Calculated properties

At the HISS level, Ti4WPd3 in P4/mmm shows a density of electronic states g(E) within roughly 0.2 eV on either side of the Fermi level of 0.771 states/eV per atom.

At the MACE-MPA-0 (machine-learned potential) level, lithium nickel antimonide (LiNi4Sb2) in R-3m shows a lowest optical phonon frequency at Γ (imaginary shown as negative) of 29.21 1/cm.

At the r2SCAN level, dilute-limit Si incorporation in platinum digermanide in Pnnm shows an E_sol(Si) of -0.12 eV, a silicon solution energy E_sol at saturation of 0.24 eV, a misfit volume of Si of -2.3 Å^3 and a binding energy of the silicon–vacancy complex of -0.04 eV.

According to Boltzmann equation in r2SCAN+rVV10, AgCuGa2Te2Se2 in C2 has a r2SCAN BTE coherent share of κ_lat at 300 K of 4.47 %, a ratio of the largest to the smallest principal lattice thermal conductivity at 300 K in r2SCAN with van der Waals interactions of 1.31, a lowest directional κL at 300 K (r2SCAN+vdW) of 1.92 W m⁻¹ K⁻¹, a r2SCAN+vdW average phonon linewidth-to-frequency ratio at 300 K of 3.0 % and a lattice thermal conductivity (κxx + κyy + κzz)/3 at 300 K (r2SCAN, BTE) of 2.21 W m⁻¹ K⁻¹.

According to r2SCAN+U, gallium aluminum vanadium fluoride (GaAlVF6) in P312 (300 K) has a median group velocity vg of the heat carriers in the direction of maximum thermal conductivity of 1.5 km/s and a median heat-carrier lifetime in the most thermally conductive direction of 1.2 ps.

At the r2SCAN+D3(BJ) level, borazine (BNH2) (1.5 GPa) shows a calculated minimum vertical band gap of 5.654 eV.

At the rev-vdW-DF2 level, 1T-hafnium ditelluride in P-3m1 (uniaxial strain ε = +0.8% along [11-20]) shows a density of electronic states g(E) within roughly 0.2 eV on either side of the Fermi level of 0.287 states/eV per atom, a mean Fermi speed of 4.477 10⁵ m/s, an E(ε) − E(0) of 0.349 meV atom⁻¹ and a tension-positive uniaxial stress of 0.536 GPa.

According to r2SCAN + SOC, C12H14N4 in P-1 has a r2SCAN+SOC band gap of 2.37 eV.

According to r2SCAN+rVV10, Zn4Se3S in R3m has a largest principal value of the r2SCAN BTE lattice thermal conductivity tensor at 300 K of 16.67 W m⁻¹ K⁻¹.

According to r2SCAN, Sc6CO5 in C2/m (remark: metallic, and in good metals electrons carry most of the heat) has a Pugh's ratio B/G of 1.45, a compressional wave velocity of 8.92 km/s, a shear-wave speed cs of 5.34 km/s, an average acoustic velocity of 5.91 km/s, a Debye temperature of 785 K and a lower limit of lattice thermal conductivity of 2.2 W m⁻¹ K⁻¹.

According to r2SCAN, Ca2Ni12P7 in P-6 has a C_abs/V of a small sphere in water (400–700 nm) of 21 μm²/μm³ and a C_abs/V of a small sphere in water (700–1350 nm) of 6.3 μm²/μm³.

According to PET-OMAD-S (machine-learned potential), L12 AgCu3 in Pm-3m (in the PdCu3 lattice) has a lowest optical phonon frequency at Γ (imaginary shown as negative) of 142.2 1/cm.

At the r2SCAN+rVV10 level, Sr2SI2 in R-3m shows an exfoliation energy per unit area of 11.2 meV/Å², an exfoliation energy E_exf of 39 meV atom⁻¹ and an ionization potential (IP) of the isolated layer of 7.06 eV.

At the MACE-MPA-0 (machine-learned potential) level, Re3MoS4Te4 in R3m (remark: without LO-TO splitting) shows a maximum zone-center phonon frequency (no LO-TO splitting) of 398 1/cm.

According to r2SCAN, YPtCrO6 in P-31c has a density of 6.69 g/cm3.

According to r2SCAN+rVV10, hexagonal LaCu2(10-10) grown on rhombohedral AlF3(10-14) has a d_min (film–substrate) of 2.04 Å and an interface dipole (ID) of -2.42 eV.

At the r2SCAN level, Hf4GaAlC2 in P-6m2 shows a wavelength of the reflectance dip of 480 nm and a reflectivity at the bottom of the spectral dip of 40 %.

At the r2SCAN level, the Ca-La-Ir compound Ca2LaIr in Pnma shows a number of 5d electrons per lanthanum atom in filled states of 2.5, an occupied La 5d band center relative to the Fermi level of -1.89 eV, a number of 4f electrons per lanthanum atom in filled states of 0.2, an occupied La 4f band center relative to the Fermi level of -2.07 eV, a number of 5d electrons per iridium atom in filled states of 8.4 and an occupied Ir 5d band center relative to the Fermi level of -2.47 eV.

At the r2SCAN level, BiMg2InO6 in R3 (at 600 K) shows a cubic force at classical thermal amplitudes (% of harmonic) of 22, a percentage of the inverse lifetime of heat-carrying phonons due to four-phonon collisions of 6 and a percentage contribution of tunneling to thermal conductivity of 8.

At the r2SCAN level, Nb4O3N in Pm-3m shows a density of 8.14 g/cm3, an energy above the lowest-energy combination of other phases of 678 meV atom⁻¹, a crystal binding energy relative to isolated atoms of 6.21 eV/atom and a density of states at the Fermi energy of 0.38 per eV per atom.

According to r2SCAN, magnesium scandium indium nitride (MgSc2InN) in P4/mmm has a length of lattice vector a of 4.451 Å and a c of 4.347 Å.

According to r2SCAN, the Mg-Ag-In compound Mg6AgIn2 in P-62m has a real part of the dielectric function at 633 nm of -28 and an imaginary dielectric function ε2(633 nm) of 24.

According to PBEsol+DMFT, the Co-Cu-Al compound Co2Cu5Al in R-3m (uniaxial strain ε = +0.75% along [0001]) has a largest persistent d-electron local moment in the paramagnet of 0.967 μB, a maximum equal-time d-shell moment of 1.645 μB and a quasiparticle mass renormalization of 2.570.

At the HSE06 level, the Nb-Pd-Zn compound NbPdZn2 in P4/mmm shows a density of electronic states g(E) within roughly 0.2 eV on either side of the Fermi level of 0.282 states/eV per atom, a mean Fermi speed of 6.868 10⁵ m/s, a Hill-averaged shear modulus GH of 49.76 GPa, an isotropic Young's modulus in the Voigt–Reuss–Hill (VRH) scheme of 134.3 GPa, a single-crystal elastic constant C11 of 227.2 GPa and a single-crystal elastic constant C12 of 93.69 GPa.